Computed values

DFT-r2SCAN gives InPt5Te [P4/mmm, #123] a modulus of rigidity of 42.7 GPa, a tensile modulus of 119 GPa, a Poisson's ratio ν of 0.39, a density ρ of 16.3 g/cm3, a bulk modulus −V(∂P/∂V) of 177 GPa and a universal anisotropy factor AU of 0.95.

DFT-r2SCAN predicts that Pt2MoSi3 [Pmc21, #26] has an EFG tensor eigenvalue Vzz for Mo of -3.49 ×10²¹ V/m², a η of the EFG at Mo of 0.51, a magnitude of the Mo quadrupole coupling constant of 1.86 MHz and a highest Mo NQR frequency of 0.533 MHz.

DFT-r2SCAN predicts that ZnAu2Cu [P4/mmm, #123] (remark: doubtful) has an average vF of 9.968 10⁵ m/s.

DFT-r2SCAN predicts that NiGdP2 [P4/nmm, #129] (remark: doubtful: it includes the strain energy of another functional's geometry) has a formation energy of -1.0 eV atom⁻¹.

DFT-HSE06 predicts that NbNiNO [P4/nmm] has a calculated energy band gap of 0.0 eV.

r²SCAN+rVV10 predicts that Ba2CuAgP2 [P-6m2] has a D(EF) of 0.032 per eV per atom.

r²SCAN+U gives NbNiCsO2F4 [C2, #5] an electron effective mass perpendicular to the bc plane of 0.70 m_0, a b-axis electron effective mass of 17 m_0 and an electron m* (∥ c) of 36 m_0.

DFT-r2SCAN predicts that GaCaLiF6 [P-31c, #163] has a volume of 12 A^3/atom.

DFT-r2SCAN gives a largely disordered Lu3Pt/zirconia gate stack, with 4.5 O/nm² at the interface (remark: a learned potential made the glass; this method failed its lab check) an effective work function of 3.298 eV.

DFT-r2SCAN predicts that WNb2La2SrO12 [C2/c, #15] has a volume of 14 A^3/atom.

DFT-r2SCAN predicts that Cu3NiW2Ti3 [Cmcm, #63] has a formation energy of -0.2 eV atom⁻¹.

DFT-r2SCAN predicts that CrMo3W4 [P4/mmm, #123] has an interband ε2 averaged over 800–2500 nm of 57.

r²SCAN+rVV10 with HSE06 band edges predicts that a gallium vacancy defect (VGa) in hexagonal GaS (remark: further charges may be stable) has a no-phonon line energy for electron trapping by the defect in charge state 0 of 2.01 eV, a dFC (electron capture, initial charge state 0) of 0.14 eV, an Eem (radiative e⁻ capture, initial charge 0) of 1.87 eV and a full width at half maximum of the emission band at 300 K for electron capture at charge 0 of 0.20 eV.

DFT-r2SCAN gives AmLa3Li2Sb2O12 [P1, #1] a volume of 13 A^3/atom.

r²SCAN+rVV10 gives NbTlK3O3F3 [I4mm, #107] a volume of 17 A^3/atom.

DFT-r2SCAN gives Hf2P2O12S [Cc, #9] (remark: signs depend on the cell's orientation) a Pockels coefficient r11 of 0.91 pm/V, a Pockels coefficient r62 of 0.36 pm/V, a Pockels coefficient r23 of -0.35 pm/V, a Pockels coefficient r51 of 0.31 pm/V, a Pockels coefficient r53 of 0.23 pm/V and a Pockels coefficient r13 of 0.20 pm/V.

DFT-r2SCAN gives Ga12Pt6Ba [R-3m, #166] an ε2 at 0.5 eV excluding the intraband (Drude) term of 56, an ε2 at 0.75 eV excluding the intraband (Drude) term of 40, an ε2 at 1 eV excluding the intraband (Drude) term of 40, an ε2 at 1.25 eV excluding the intraband (Drude) term of 42, an ε2 at 1.5 eV excluding the intraband (Drude) term of 40 and an ε2 at 2 eV excluding the intraband (Drude) term of 28.

DFT-r2SCAN gives Al4CdAs4Se [R3m, #160] an E_hull of 11 meV per atom, a cohesive energy of the solid of 3.59 eV atom⁻¹ and a density ρ of 4.17 g/cm3.

r²SCAN+rVV10 with HSE06 band edges gives a neodymium dopant on a magnesium site (NdMg) in Sn2Mg2As3P [C2, #5] (remark: 4f levels left out) a transition level ε(0/+1) measured from the VBM of 1.47 eV and a donor ionization energy (0/+1) of 0.01 eV.

DFT-r2SCAN gives Pt3PdLa2P4 [P-4m2, #115] a ħω_p of 3.76 eV, a r.m.s. Fermi speed of 6.29 ×10⁵ m/s, a product of resistivity and mean free path of 22.6 ×10⁻¹⁶ Ω m², a minimum unscreened plasma frequency of 2.65 eV, a ħω_p (max) of 4.21 eV and a ρ × λ (best axis) of 17.8 ×10⁻¹⁶ Ω m².

PET-MAD-S 1.6 (machine-learned potential) predicts that the (11-20) surface of GaMo2B [P63/mmc, #194] (t_film = 7.7 Å) has a surface formation energy of 2.9 J/m².

DFT-r2SCAN predicts that PbAu3Pd4 [I4/mmm, #139] has a ħω_p of 5.29 eV, a r.m.s. Fermi speed of 6.93 ×10⁵ m/s, a product of resistivity and mean free path of 12.9 ×10⁻¹⁶ Ω m², a minimum unscreened plasma frequency of 5.04 eV, a ħω_p (max) of 5.76 eV and a ρ × λ (best axis) of 11.7 ×10⁻¹⁶ Ω m².

DFT-r2SCAN predicts that Ba2Mg2P2O [P63/mmc] has a formation energy of -1.7 eV atom⁻¹.

DFT-r2SCAN predicts that InRuHf2 [P4/mmm, #123] (remark: metallic, and in good metals electrons carry most of the heat) has a ratio of bulk modulus to shear modulus of 3.08, a speed of sound (longitudinal) of 3.90 km s⁻¹, a transverse speed of sound of 1.86 km s⁻¹, an average sound speed v_avg of 2.09 km s⁻¹, a Debye temperature θD of 231 K and a minimum lattice thermal conductivity of 0.59 W/(m·K).